First-principles data

PBE run on CoCuCs2F6 (#225) (remark: another spin order may be lower) finished: total magnetic moment per formula unit = 2.75 μB
r2SCAN run on MoTl4O5 (#82) finished: total magnetic moment per formula unit = 0.00 μB
r2SCAN run on PtKC6Sb2 (#156) finished: total magnetic moment per formula unit = 0.00 μB
r2SCAN+rVV10 run on NbHfSe (#129) finished: total magnetic moment per formula unit = 0.00 μB
r2SCAN run on Cs2AgF6 (Cmc21) (remark: the magnetic order is undecided) finished: total magnetic moment per formula unit = 1.00 μB
r2SCAN run on AgTmF4 (#31) (remark: 4f moments left out) finished: total magnetic moment per formula unit = 0.00 μB
PBEsol run on Ni8P (I4/mmm) finished: total magnetic moment per formula unit = 2.32 μB
r2SCAN run on Ag2Sc4O (#139) (remark: the magnetic order is undecided) finished: total magnetic moment per formula unit = 1.53 μB
r2SCAN run on Fe4ZrY (#216) finished: total magnetic moment per formula unit = 6.98 μB
r2SCANh run on calciotantite (Ta4CaO11) finished: total magnetic moment per formula unit = 0.00 μB
r2SCAN+rVV10 run on Be3AgS4 (#115) finished: total magnetic moment per formula unit = 0.00 μB
r2SCAN run on Cd3Mg (#166) finished: total magnetic moment per formula unit = 0.00 μB